DFT results

According to r2SCAN+rVV10, amorphous Ge34As29Se37 (remark: a learned potential made the glass) has a vibrational entropy at 300 K of 4.64 k_B per atom and a zero-point energy of 28.1 meV atom⁻¹. At the r2SCAN+rVV10 level, amorphous Al0.21Si0.1Te0.69O1.895 (remark: a learned potential made the glass) shows a vibrational entropy at 300 K of 2.56 k_B per atom and a zero-point energy of 71.3 meV atom⁻¹. At the r2SCAN+rVV10 level, amorphous silicon lanthanum boron oxynitride (La/(Si+La+B) = 0.24, B/(Si+La+B) = 0.16, N/(N+O) = 0.45) (remark: a learned potential made the glass) shows a vibrational entropy at 300 K of 1.82 k_B per atom and a zero-point energy of 99.0 meV atom⁻¹. At the r2SCAN+rVV10 level, amorphous Ge0.23Se0.77 (remark: a learned potential made the glass) shows a vibrational entropy at 300 K of 4.92 k_B per atom and a zero-point energy of 27.8 meV atom⁻¹. At the r2SCAN+rVV10 level, amorphous Si0.71B0.21Ca0.08O1.815 (remark: a learned potential made the glass; the cells have voids) shows a vibrational entropy at 300 K of 1.74 k_B per atom and a zero-point energy of 107 meV atom⁻¹. According to r2SCAN+rVV10, amorphous Ge16Se54S30 (remark: a learned potential made the glass) has a vibrational entropy at 300 K of 4.63 k_B per atom and a zero-point energy of 32.5 meV atom⁻¹. At the r2SCAN+rVV10 level, amorphous hafnium zirconium oxynitride (Zr/(Hf+Zr) = 0.09, N/(N+O) = 0.46) (remark: a learned potential made the glass) shows a vibrational entropy at 300 K of 2.50 k_B per atom and a zero-point energy of 67.5 meV atom⁻¹. At the r2SCAN+rVV10 level, amorphous silicon lanthanum aluminum oxynitride (La/(Si+La+Al) = 0.1, Al/(Si+La+Al) = 0.07, N/(N+O) = 0.62) (remark: a learned potential made the glass) shows a vibrational entropy at 300 K of 1.49 k_B per atom and a zero-point energy of 103 meV atom⁻¹. According to r2SCAN+rVV10, amorphous Hf0.35Ti0.35Zr0.3O2 (remark: a learned potential made the glass) has a vibrational entropy at 300 K of 2.25 k_B per atom and a zero-point energy of 70.7 meV atom⁻¹. At the r2SCAN+rVV10 level, amorphous Ag0.2Ge0.12Si0.11S0.57 (remark: a learned potential made the glass) shows a vibrational entropy at 300 K of 4.01 k_B per atom and a zero-point energy of 40.7 meV atom⁻¹. At the r2SCAN+rVV10 level, amorphous Al69Si31 oxynitride with 32% N (remark: a learned potential made the glass) shows a vibrational entropy at 300 K of 1.49 k_B per atom and a zero-point energy of 97.3 meV atom⁻¹. At the r2SCAN+rVV10 level, amorphous Si0.23Sb0.05Te0.1S0.62 (remark: a learned potential made the glass) shows a vibrational entropy at 300 K of 3.66 k_B per atom and a zero-point energy of 47.9 meV atom⁻¹. According to r2SCAN+rVV10, amorphous Ga0.3In0.29Sn0.29Zn0.12O1.585 (remark: a learned potential made the glass) has a vibrational entropy at 300 K of 2.50 k_B per atom and a zero-point energy of 65.8 meV atom⁻¹. At the DFT-r2SCAN level, amorphous Fe0.6Co0.2Si0.06B0.14 (remark: a learned potential made the glass) shows a vibrational entropy at 300 K of 3.10 k_B per atom and a zero-point energy of 46.2 meV atom⁻¹. According to r2SCAN+rVV10, amorphous Sb37Ge24Se39 (remark: a learned potential made the glass) has a vibrational entropy at 300 K of 5.16 k_B per atom and a zero-point energy of 23.8 meV atom⁻¹. At the r2SCAN+rVV10 level, amorphous Si67H23N10 at 2.330 g/cm³ (remark: a learned potential made the glass) shows a vibrational entropy at 300 K of 1.88 k_B per atom and a zero-point energy of 105 meV atom⁻¹. According to r2SCAN+rVV10, amorphous silicon calcium oxynitride (Ca/(Si+Ca) = 0.08, N/(N+O) = 0.28) (remark: a learned potential made the glass) has a vibrational entropy at 300 K of 1.58 k_B per atom and a zero-point energy of 104 meV atom⁻¹. According to r2SCAN+rVV10, amorphous Si40Al31Hf29 oxide (remark: a learned potential made the glass) has a vibrational entropy at 300 K of 1.90 k_B per atom and a zero-point energy of 89.5 meV atom⁻¹. According to r2SCAN+rVV10, amorphous silicon-carbon (60 at.% Si and 40 at.% C, ρ = 2.644 g/cm³) (remark: a learned potential made the glass) has a vibrational entropy at 300 K of 1.53 k_B per atom and a zero-point energy of 89.6 meV atom⁻¹. At the r2SCAN+rVV10 level, amorphous silicon aluminum oxynitride (Al/(Si+Al) = 0.41, N/(N+O) = 0.47) (remark: a learned potential made the glass) shows a vibrational entropy at 300 K of 1.42 k_B per atom and a zero-point energy of 103 meV atom⁻¹. According to r2SCAN+rVV10, amorphous Ge0.36As0.18Te0.46 (remark: a learned potential made the glass) has a vibrational entropy at 300 K of 5.29 k_B per atom and a zero-point energy of 22.8 meV atom⁻¹. At the r2SCAN+rVV10 level, amorphous Hf65Ta25Zr10 oxide (remark: a learned potential made the glass) shows a vibrational entropy at 300 K of 2.42 k_B per atom and a zero-point energy of 69.1 meV atom⁻¹. According to r2SCAN+rVV10, amorphous Zr0.7Si0.3O2 (remark: a learned potential made the glass) has a vibrational entropy at 300 K of 2.09 k_B per atom and a zero-point energy of 79.0 meV atom⁻¹. According to r2SCAN+rVV10, amorphous C76Si14O10 at 2.637 g/cm³ (remark: a learned potential made the glass) has a vibrational entropy at 300 K of 0.897 k_B per atom and a zero-point energy of 144 meV atom⁻¹.